First-principles data

Mn5Te8 (P-3m1) was studied in r²SCAN+rVV10, where its magnetization equals 0.65 T and its Fermi-level spin polarization equals 90 %.
SnU3Na3S8 (R-3m) was studied in DFT (r2SCAN), where its magnetization equals 0.22 T and its Fermi-level spin polarization equals 100 %.
CaFe2O4-type Ti2NaO4 was studied in r²SCAN+U, where its magnetization equals 0.16 T and its Fermi-level spin polarization equals 100 %.
Cs2Cu3ZnF12 (R-3m) was studied in DFT (r2SCAN), where its magnetization equals 0.067 T and its Fermi-level spin polarization equals 51 %.
PuNiCsS3 (Cmcm) was studied in r²SCAN+rVV10, where its magnetization equals 0.23 T.
Within DFT (r2SCAN), Mn2FeSnN (P4/mmm) is found to have a magnetization of 0.47 T and a Fermi-level spin polarization of -11 %.
Within r²SCAN+rVV10, ZnEuSrTe3 (Cmcm) is found to have a magnetization of 0.42 T.
PuAgCsCl6 (P-31c) was studied in r²SCAN+rVV10, where its magnetization equals 0.15 T.